DFT (LDA) run on Sc2Sb2Se3Te3 (Cm), 2D slab, 2-layer stack (remark: doubtful) finished: surface ionisation energy = 4.38 eV
LDA+SOC run on Rb2CdF4 (I4/mmm), (001) surface plane, film thickness 13.8 Å finished: surface ionisation energy = 5.94 eV
DFT (r2SCAN) run on BaSe3 (P-421m), (101) surface plane finished: surface ionisation energy = 4.75 eV
hybrid DFT (HSE06) run on K2HgCl4·H2O (Pbam), (010) surface, ending in KCl2 over K, from the bulk band edges finished: surface ionisation energy = 6.68 eV
DFT (r2SCAN) run on KY2CuS4 (Cmcm), (130) surface plane finished: surface ionisation energy = 4.44 eV
DFT-PBEsol run on UO2F2, S-for-F substitution in a sheet, 1 out of 14 (remark: doubtful: the result may have an error that comes from the set-up or the analysis) finished: ionisation energy = 8.55 eV
DFT (r2SCAN) run on Hf2Pd2InBi (I-42d), (001) surface plane, terminated by 2 Pd over Hf2InBi, from the bulk band edges finished: surface ionisation energy = 4.17 eV
DFT (r2SCAN) run on Ca4GeO6 (R-3c), (11-20) surface finished: surface ionisation energy = 4.48 eV
hybrid DFT (HSE06) run on ZrS (I41md), (103) surface plane, terminated by S over ZrS, from the bulk band edges finished: surface ionisation energy = 3.84 eV
DFT (r2SCAN) run on KTaO3 (R-3), (11-20) surface plane, film thickness 8.1 Å finished: surface ionisation energy = 6.82 eV
hybrid DFT (HSE06) run on AgCrF4 (P21/c), (001) surface plane, terminated by F over F and AgCr, from the bulk band edges finished: surface ionisation energy = 7.38 eV
hybrid DFT (HSE06) run on MgAlON (Pca21), (110) surface, ending in O over Mg, from the bulk band edges finished: surface ionisation energy = 5.32 eV
DFT-PBEsol run on Si3Ge2Sn (Cm), (010) surface, 8.0 Å film, hydrogen-capped finished: surface ionisation energy = 4.54 eV
hybrid DFT (HSE06) run on Ba3SiO (Pnma), (010) surface, ending in half a plane of Ba over BaSi, from the bulk band edges finished: surface ionisation energy = 2.16 eV
hybrid DFT (HSE06) run on HgPF6Br, sheet (remark: doubtful) finished: ionisation energy = 10.95 eV
DFT (r2SCAN) run on Sr4PdO6 (R-3c), (11-20) surface finished: surface ionisation energy = 3.58 eV
r2SCAN+U run on Fe4O5 (Cmcm), (001) surface plane, terminated by O over Fe and O, from the bulk band edges finished: surface ionisation energy = 5.55 eV
hybrid DFT (HSE06) run on Ca2O(SO4) (C2/m), (100) surface, ending in O over 2 O, S, O, Ca and Ca, from the bulk band edges finished: surface ionisation energy = 7.98 eV
r2SCAN+rVV10 run on B8AsP (R3m), (11-20) surface finished: surface ionisation energy = 5.41 eV
hybrid DFT (HSE06) run on Ba3P2O (Pbam), (110) surface plane, terminated by 2 Ba over P, from the bulk band edges finished: surface ionisation energy = 1.94 eV
DFT-PBEsol run on Ba2SnTe3 (C2/c), (001) surface plane, film thickness 4.5 Å finished: surface ionisation energy = 3.88 eV
DFT (r2SCAN) run on ScInS3 (Fddd), (100) surface plane finished: surface ionisation energy = 6.12 eV
DFT (r2SCAN) run on MgSnN2 (Pna21), (010) surface plane, terminated by MgSnN2 over MgSnN2, pattern: 1 of 2 that end so, from the bulk band edges finished: surface ionisation energy = 5.61 eV
r2SCAN+rVV10 run on C18H10CuN4O4 (P-1), (01-1) surface, ending in H (out of CuCONH) over CH, CH (out of C2H), C (out of C2H), N, C, CuCON (out of CuCONH) and C, from the bulk band edges finished: surface ionisation energy = 5.56 eV
hybrid DFT (HSE06) run on Au3SnP7 (P21/m), (010) surface, ending in Au over 2 P, from the bulk band edges finished: surface ionisation energy = 5.58 eV
r2SCAN+rVV10 run on Cd(NH3)2B6O10N2H6 (Fdd2), (100) surface plane, terminated by O (out of CdN2O2) over B (out of NH3BO), O, B, a half-occupied layer of H, a half-occupied layer of O, a half-occupied layer of H, NH3O (out of NH3BO), HB, CdN2O (out of CdN2O2) and HB, from the bulk band edges finished: surface ionisation energy = 7.41 eV
hybrid DFT (HSE06) run on NiCrO4 (Cmcm), (110) surface plane, terminated by O over Cr and 2 O, from the bulk band edges finished: surface ionisation energy = 10.05 eV
hybrid DFT (HSE06) run on SnF3 (Fm-3m), (100) surface, ending in F over Sn2F4, from the bulk band edges finished: surface ionisation energy = 8.31 eV
r2SCAN+U run on Tl2Nb6VCl18 (R-3), (10-11) surface, ending in Cl over V, from the bulk band edges finished: surface ionisation energy = 5.20 eV
hybrid DFT (HSE06) run on Bi2Pt2O7 (Fd-3m), (110) surface plane, terminated by 2 O over BiPt, from the bulk band edges finished: surface ionisation energy = 5.95 eV
DFT (r2SCAN) run on MgTe (R-3m), (01-15) surface plane finished: surface ionisation energy = 5.04 eV
hybrid DFT (HSE06) run on Rb2MnTe2 (Ibam), (130) surface plane, terminated by Rb over a half-occupied layer of Te and RbTe, from the bulk band edges finished: surface ionisation energy = 3.80 eV